Computed values

PBEsol+DMFT predicts that Ni$_7$Rh$_2$ (space group Fmmm) has an electronic heat capacity coefficient γ of 108.63 mJ/(mol K²).
r2SCAN gives TiNi7 (space group Fm-3m) an energy above hull of 79 meV/atom, a cohesive energy of 4.81 eV/atom, a states at Fermi level of 1.06 per eV per atom, an unenhanced Sommerfeld coefficient of 20.08 mJ/(mol K²) and a density of 8.67 g/cm³.
r2SCAN predicts that Ag2Au4Zn (space group Cmmm) has an energy above hull of 60 meV/atom, a cohesive energy of 3.05 eV/atom, a states at Fermi level of 0.26 per eV per atom, an unenhanced Sommerfeld coefficient of 4.34 mJ/(mol K²), a density of 14.73 g/cm³ and a formation energy with spin-orbit coupling of -0.063 eV/atom.
As measured, C2GeTi3 (P63/mmc) has a Sommerfeld coefficient of 6.42 mJ/(mol K²) (MAX phase, low-temperature heat capacity) and a density of 5.55 g/cm³. r2SCAN predicts that 312 MAX phase C$_2$GeTi$_3$ has an energy above hull of 0.0 meV/atom, a cohesive energy of 6.48 eV/atom, a states at Fermi level of 0.33 per eV per atom, an unenhanced Sommerfeld coefficient of 4.62 mJ/(mol K²) and a density of 5.42 g/cm³.
PBEsol+DMFT predicts that Co2Ag (space group P-3m1) has an electronic heat capacity coefficient γ of 47.79 mJ/(mol K²).
r2SCAN+rVV10 gives Bi$_2$CaSrZn (space group Cmc2$_1$) an isochoric heat capacity (50 K) of 65.0 J/(mol K), an isochoric heat capacity (100 K) of 101.0 J/(mol K), an isochoric heat capacity (200 K) of 118.0 J/(mol K), an isochoric heat capacity (298 K) of 121.5 J/(mol K), an isochoric heat capacity (600 K) of 124.0 J/(mol K) and an isochoric heat capacity (1000 K) of 124.5 J/(mol K).
r2SCAN+U gives AsLi$_2$Ni$_3$O$_8$ (space group R$\bar{3}$) an isochoric heat capacity (50 K) of 14 J/(mol K), an isochoric heat capacity (100 K) of 60 J/(mol K), an isochoric heat capacity (200 K) of 172 J/(mol K), an isochoric heat capacity (298 K) of 244 J/(mol K), an isochoric heat capacity (600 K) of 316 J/(mol K) and an isochoric heat capacity (1000 K) of 337 J/(mol K).
r2SCAN gives Ag$_3$Pt (space group Pm$\bar{3}$m) an energy above hull of 27 meV/atom, a cohesive energy of 3.59 eV/atom, a states at Fermi level of 0.30 per eV per atom, an unenhanced Sommerfeld coefficient of 2.80 mJ/(mol K²), a density of 12.95 g/cm³ and a formation energy with spin-orbit coupling of 0.002 eV/atom.
PBEsol+DMFT at 600 K with a fixed double counting gives Zr3Co3Ge2P (space group P-62m) (double counting: fixed, bands: pbesol, kelvin: 600) a magnetic ions' share of the states at the poorer edge of the gap by DMFT, taken as 0 if there is no gap or a wide band sets it of 0.00 % and an electronic heat capacity coefficient by DMFT of 42.3 mJ/(mol K²).
r2SCAN+rVV10 gives Ag$_2$Cl$_8$Sb (space group C2/m) an energy above hull of 79 meV/atom, a cohesive energy of 2.51 eV/atom, a states at Fermi level of 0.15 per eV per atom, an unenhanced Sommerfeld coefficient of 3.8 mJ/(mol K²), a density of 3.60 g/cm³ and a formation energy with spin-orbit coupling of -0.719 eV/atom.
PBEsol+DMFT predicts that Mo$_3$NP (space group Cmcm) has an electronic heat capacity coefficient γ of 10.305 mJ/(mol K²).
PBEsol+DMFT gives Ba$_3$O$_6$Tc (space group C2/m) an electronic heat capacity coefficient γ of 38.29 mJ/(mol K²).